{"formula": "CaMoO6SrV", "sg": "P21, monoclinic", "xc": "DFT (r2SCAN)", "net magnetization [μB/atom]": 0.03}
{"formula": "Br6LiMoTl", "sg": "P-3, trigonal", "xc": "r²SCAN+U+rVV10", "net magnetization [μB/atom]": 0.00}
{"formula": "CIrMgNi2", "sg": "P4/mmm, tetragonal", "xc": "DFT (r2SCAN)", "net magnetization [μB/atom]": 0.00}
{"formula": "columbite-type nickel(II) niobate", "xc": "r²SCAN+U", "net magnetization [μB/atom]": 0.00}